First-principles data

- SrSn2Te3 (P-3m1): rSCAN heat of formation -0.8 eV per atom
- TaScC (Pmmn): r²SCAN+rVV10 heat of formation -0.6 eV per atom
- HgAu3Cs6 (P21/m): r2SCAN heat of formation -0.3 eV per atom
- Cs2Cu2F7 (C2/m): r2SCAN heat of formation -2.2 eV per atom
- I (Immm): r²SCAN+rVV10 heat of formation 0.1 eV per atom
- SnCr2TeO8 (Cmmm): r²SCAN+U heat of formation -1.9 eV per atom
- PtSn2HfS8 (P3m1): r2SCAN (remark: doubtful: it includes the strain energy of another functional's geometry) heat of formation -0.8 eV per atom
- CoCu2YRa2O7 (Pmmm): r²SCAN+U heat of formation -2.1 eV per atom